With r2SCAN+rVV10, we obtain for TlZnBr4 [P-3] a net spin moment of 0.0 μ_B/atom. With r2SCAN+rVV10, we obtain for Rb2LiAgPo2 [P-4m2] a net spin moment of 0.0 μ_B/atom. Calculations on LiTiF5 [P4/n] with r2SCAN+rVV10 yield a net spin moment of 0.0 μ_B/atom. Calculations on LiBaSb [P63/mmc] with r²SCAN yield a net spin moment of 0.0 μ_B/atom.